DFT results

Within r2SCAN, the (-111) facet of Sn₈Ge₁₅ReO₄₈ (space group P1, #1) is found to have a surface energy per unit area of 0.83 J/m^2.
Within r2SCAN+rVV10, the (021) facet of zirconium germanide ZrGe₂ (space group Cmcm, #63) is found to have a surface energy per unit area of 1.35 J/m^2.
Within r2SCAN+rVV10, the (110) facet of Zn₂TeSe (space group I-42d, #122) (top layer Zn, then TeSe) is found to have a surface energy per unit area of 0.48 J/m^2.
Within r2SCAN, the (100) facet of B20 CoSi (top layer CoSi, then CoSi) is found to have a surface energy per unit area of 2.11 J/m^2.